When BaTi2SnO6 (space group P4/mmm, tetragonal) is calculated with r2SCAN meta-GGA, the volume of the unit cell is 124.1 Å³ and the number of formula units Z is 1.
When Ba2Gd2Co6B6Br (space group P4/nmm, tetragonal) is calculated with r2SCAN meta-GGA, the volume of the unit cell is 537.5 Å³ and the number of formula units Z is 2.
We ran PET-OMAD-S (machine-learned potential) on ordered Al0.5Ga0.5P (space group P-4m2, tetragonal) and found that its volume of the unit cell (4 atoms) is 81.17 Å³.
We ran r2SCAN meta-GGA on EuNi2P4 (space group Fddd, orthorhombic) and found that its volume of the unit cell is 913.9 Å³ and its number of formula units Z is 8.
We ran BEEF-vdW on InZn5 (space group P4/mmm) and found that its volume of the unit cell is 108.3 Å³ and its number of atoms in the cell is 6.
When KAg11V4O16 (space group Pbca) is calculated with PBE0, the volume of the unit cell (128 atoms) is 1928 Å³ and the volume per atom is 15.06 Å³.
When BaNi2O3 (space group Cmmm, orthorhombic) is calculated with PET-OMat-S (machine-learned potential) (remark: doubtful: it relaxed to a cell whose proportions differ from the given one's by over 8%), the volume of the unit cell (Z = 2) is 182.7 Å³ and the volume per atom is 15.22 Å³.
When PbHgS2 (space group Amm2, orthorhombic) is calculated with r2SCAN+rVV10, the volume of the unit cell is 194.5 Å³ and the number of atoms in the cell is 8.
When Nb3W2Mo (space group Amm2, orthorhombic) is calculated with PET-OMat-S (machine-learned potential), the volume of the unit cell (12 atoms) is 204.2 Å³.
When Hf2OsAl3 (space group P63/mmc, hexagonal) is calculated with HSE06 hybrid DFT, the volume of the unit cell (12 atoms) is 200.2 Å³.
We ran DFT (PBEsol) on HfGeSiN4 (space group Cm) and found that its volume of the unit cell (Z = 4) is 298.5 Å³.
We ran HSE06 hybrid DFT on TiFe2Pb (space group Fm-3m, cubic) and found that its volume of the unit cell is 222.5 Å³ and its number of atoms in the cell is 16.
When fergusonite LaNbO4 (space group C2/c, monoclinic) is calculated with DFT (PBEsol), the volume of the unit cell is 325.9 Å³, the number of atoms in the cell is 24 and the volume per atom is 13.58 Å³.
When cinnabar HgTe is calculated with optB88-vdW, the volume of the unit cell is 193.1 Å³, the number of formula units Z is 3 and the volume per atom is 32.18 Å³.
We ran OFR2 on ZrVSn (space group P4/nmm, tetragonal) and found that its volume of the unit cell (6 atoms) is 115.2 Å³.
We ran HSE06 hybrid DFT on RbNa2Ag3P2 (space group R-3m, rhombohedral) and found that its volume of the unit cell (hexagonal axes, 24 atoms) is 581.8 Å³.
We ran DFT (PBEsol) on V5S4 (space group I4/m, tetragonal) and found that its volume of the unit cell (18 atoms) is 244.4 Å³.
We ran DFT-LDA on ordered Ta0.5Nb0.5N (space group P2/m, monoclinic) and found that its volume of the unit cell (12 atoms) is 124.4 Å³.
When ordered GaAs0.5Sb0.5 (space group Cm, monoclinic) is calculated with r2SCAN meta-GGA, the volume of the unit cell is 410.7 Å³, the number of atoms in the cell is 16 and the volume per atom is 25.67 Å³.
When ordered In0.25Ga0.75Se0.25S0.75 (space group P3m1, trigonal) is calculated with PBE+D3(BJ), the volume of the unit cell (8 atoms) is 187.6 Å³ and the volume per atom is 23.45 Å³.
When TaRuAlCo (space group Pmmm, orthorhombic) is calculated with PET-OMat-S (machine-learned potential), the volume of the unit cell is 56.33 Å³ and the number of atoms in the cell is 4.
We ran r2SCAN meta-GGA on Ir3Fe3Pt (space group Cmcm, orthorhombic) and found that its volume of the unit cell is 381.7 Å³ and its number of formula units Z is 4.
We ran r2SCAN meta-GGA on Cs2Mg2Au2SeS3 (space group Cm, monoclinic) and found that its volume of the unit cell is 562.8 Å³ and its number of formula units Z is 2.
When Mg3P2O8 (space group Cmce, orthorhombic) is calculated with PET-MAD-S 1.6 (machine-learned potential), the volume of the unit cell is 512.0 Å³, the number of formula units Z is 4 and the volume per atom is 9.846 Å³.
We ran PET-OMAD-S (machine-learned potential) on MgV2S6 (space group C2/m) and found that its volume of the unit cell is 402.4 Å³ and its number of atoms in the cell is 18.
When YSO (space group Cmce, orthorhombic) is calculated with PET-MAD-S 1.6+D3(BJ) (machine-learned potential), the volume of the unit cell (Z = 8) is 391.9 Å³ and the volume per atom is 16.33 Å³.
We ran MACE-MPA-0 (machine-learned potential) on CaZnOS (space group P3m1, trigonal) and found that its volume of the unit cell (Z = 1) is 70.69 Å³.
We ran DFT (PBEsol) on Ti2FeAl3 (space group P63/mmc, hexagonal) and found that its volume of the unit cell is 174.0 Å³ and its number of atoms in the cell is 12.
When Th2TlSb (space group R-3m, rhombohedral) is calculated with DFT-LDA, the volume of the unit cell (hexagonal axes) is 370.8 Å³ and the number of formula units Z is 3.
We ran DFT (PBEsol) on Ba2Rh3Ir (space group R-3m, rhombohedral) and found that its volume of the unit cell (hexagonal axes, 18 atoms) is 351.7 Å³.
We ran r2SCAN meta-GGA on CsIrO4 (space group I41/a) and found that its volume of the unit cell is 516.0 Å³, its number of formula units Z is 4 and its volume per atom is 21.50 Å³.
We ran vdW-DF3-opt1 on GeIn4STe6 (space group P-3m1) and found that its volume of the unit cell is 345.3 Å³ and its number of atoms in the cell is 12.